According to r2SCAN with HSE06 band edges, Cu_i in 4H-germanium (at the allowed chemical potentials that minimize its formation energy) has a defect formation energy at the valence band maximum (q = +1) of 1.70 eV, a defect formation energy at the valence band maximum (q = 0) of 2.26 eV and a defect formation energy at the valence band maximum (q = -1) of 2.93 eV.
At the r2SCAN with HSE06 band edges level, Cu_K in Cu4KAsS4 (P2_1, #4) (at the allowed chemical potentials that minimize its formation energy) (remark: further charges may be stable) shows a defect formation energy at the valence band maximum (q = 0) of 0.95 eV, a defect formation energy at the valence band maximum (q = -1) of 2.75 eV and a defect formation energy at the valence band maximum (q = -2) of 4.36 eV.
According to r2SCAN+rVV10 with HSE06 band edges, Ce_In in ordered In0.5Al0.5Sb (I-42d, #122) (at the allowed chemical potentials that minimize its formation energy) has a defect formation energy at the valence band maximum (q = +1) of 2.24 eV, a defect formation energy at the valence band maximum (q = 0) of 2.24 eV, a defect formation energy at the valence band maximum (q = -2) of 5.29 eV and a defect formation energy at the valence band maximum (q = -3) of 7.16 eV.
According to r2SCAN with HSE06 band edges, Mg_Ga in AlGaO3 (R32, #155) (at the allowed chemical potentials that minimize its formation energy) (remark: further charges may be stable) has a defect formation energy at the valence band maximum (q = +1) of 2.08 eV, a defect formation energy at the valence band maximum (q = 0) of 1.93 eV and a defect formation energy at the valence band maximum (q = -1) of 3.25 eV.